First-principles data

Task: estimate the r²SCAN with HSE06 band edges result for rhombohedral PtZnF$_6$ (space group R$\bar{3}$, No. 148) (remark: only lower bounds).
Answer: p-type doping limit above the VBM -0.78 eV and depth of the n-type pinning level below E$_C$ 0.46 eV

Q: What does DFT-r2SCAN give for rhombohedral SnMg$_2$N (space group R$\bar{3}$m, No. 166)?
A: The EFG tensor eigenvalue V$_{zz}$ for N is 2.43 ×10²¹ V/m², the EFG asymmetry parameter η at the N site is 0.00, the magnitude of the N quadrupole coupling constant is 1.20 MHz and the highest pure quadrupole resonance frequency of nitrogen is 0.901 MHz.